DFT results

Mo₂S₃Se in P3m1 / PBE+D3(BJ) / unit cell volume 107.0 Å³ / number of formula units Z 1
LaNi₄Sn₆ in Fmm2 / r2SCAN / unit cell volume (Z = 4) 874.3 Å³
Ba₂CrRuO₆ in P6₃mc / r2SCAN / unit cell volume (20 atoms) 266.0 Å³
LiI in P63mc / MACE-MPA-0 (machine-learned potential) / unit cell volume 134.7 Å³ / number of atoms in the cell 4